formula; space group; system; method; remark; result
α-oxygen (O); -; under 1.5 GPa; rev-vdW-DF2; -; lowest ω_opt(Γ) (< 0 if imaginary) 30.62 cm⁻¹
Cs2PtH6; Fm-3m; -; HSE06+BSE; -; "energy of the lowest optically active exciton 4.039 eV; BSE refractive index at 589 nm 1.882"
Sc4GeC2Sb; P-6m2; -; r2SCAN; -; worst-axis ρ_0λ 181 ×10⁻¹⁶ Ω m²
Ra2TiO4; P2_1/c; -; r2SCAN; -; magnetic moment 0.00 μB per atom
LiInSn2Se6; Cc; -; HSEsol; without LO-TO splitting; highest-frequency Γ mode without LO–TO splitting 280 cm⁻¹
NdSb; P4/mmm; -; HSE06; 4f levels left out; calculated energy band gap 0.00 eV
Ga2SeS; -; Bi substituting for Se in a sheet, 1 in 8; r2SCAN; doubtful; EA 5.53 eV
Ag2NiO2; C2/m; -; r2SCAN; -; "optical dielectric constant (real part, 633 nm) 3.4; imaginary part of the relative permittivity at 633 nm 8.5"